Simulation summary

Crystal; Functional; Remark; Result
In(101) deposited on Sr2TiO4(001); r²SCAN+rVV10 with HSE06 band edges; -; electron barrier 0.23 eV
Pm-3m TiIr3(100) on P4/nmm SrTiN2(001); r²SCAN+rVV10 with HSE06 band edges; this method failed a lab check: a barrier's change between two metals on one substrate; "electron barrier 0.05 eV; hole barrier 1.87 eV"